formula; symmetry; functional; remark; result
monoclinic HfFe2CuC2O4F12; C2/c; r²SCAN+rVV10; -; conventional cell volume (Z = 4) 1197 Å³
tetragonal GaAlMn2LaGe; P4mm; hybrid DFT (HSE06); doubtful: it relaxed to a cell whose proportions differ from the given one's by over 8%; volume of the conventional unit cell (6 atoms) 129.3 Å³
tetragonal ZnNi4Co3; I4/mmm; DFT (r2SCAN); -; "unit-cell volume 175.2 Å³; number of formula units Z 2"
Sn14GeC; F-43m; PET-OMAD-S (machine-learned potential); -; "unit cell volume 1985 Å³; number of formula units Z 4; volume per atom 31.02 Å³"